{"compound": "I6InNa2Y", "space_group": "R3", "method": "r2SCAN", "cell volume (hexagonal axes) [Å³]": 1242, "number of atoms in the cell": 30, "volume per atom [Å³]": 41.41}